First-principles data

Compound & Method & Remark & Result \\
\hline
cubic GaN(100) with a Pt5Se4(001) overlayer, lattice match 2 & r²SCAN+rVV10 & this method failed a lab check: work of separation & interfacial work of separation 2.02 J m⁻² \\
SrO(100) with a Ge2Sb2Te5(0001) overlayer & r²SCAN+rVV10 & - & interfacial work of separation 0.34 J m⁻²; shortest nearest-neighbor distance across the interface 3.50 angstrom; interface dipole potential step ΔV 0.65 eV \\
ZnO(11-20) with a Sc5Si3(10-10) overlayer & r²SCAN+rVV10 & this method failed a lab check: work of separation & interfacial work of separation 3.30 J m⁻² \\
K2S3(010) with a Ni(100) overlayer & r²SCAN+rVV10 & this method failed a lab check: work of separation & interfacial work of separation 2.71 J m⁻² \\